{"formula": "tetragonal YScAgAu", "sg": "P4mm", "xc": "r²SCAN", "field gradient Vzz (Y) [×10²¹ V/m²]": -3.06, "field gradient's asymmetry (Y)": 0.00, "field gradient Vzz (Sc) [×10²¹ V/m²]": 0.96, "field gradient's asymmetry (Sc)": 0.00, "quadrupole coupling size (Sc) [MHz]": 5.13, "highest NQR line (Sc) [MHz]": 1.10}
{"formula": "La3Ni4Zn4", "sg": "Immm", "xc": "r²SCAN", "field gradient Vzz (Zn) [×10²¹ V/m²]": -2.26, "field gradient's asymmetry (Zn)": 0.18, "quadrupole coupling size (Zn) [MHz]": 6.68, "highest NQR line (Zn) [MHz]": 1.99}
{"formula": "triclinic Ca2PbCuF8", "sg": "P-1", "xc": "r²SCAN+U", "field gradient Vzz (Cu) [×10²¹ V/m²]": -17.6, "field gradient's asymmetry (Cu)": 0.17, "quadrupole coupling size (Cu) [MHz]": 93.7, "highest NQR line (Cu) [MHz]": 47.0}
{"formula": "tetragonal Ca2Rh5GaP2", "sg": "P4/mbm", "xc": "r²SCAN", "field gradient Vzz (Ca) [×10²¹ V/m²]": -2.07, "field gradient's asymmetry (Ca)": 0.78, "quadrupole coupling size (Ca) [MHz]": 2.04, "highest NQR line (Ca) [MHz]": 0.408, "field gradient Vzz (Ga) [×10²¹ V/m²]": 2.53, "field gradient's asymmetry (Ga)": 0.00}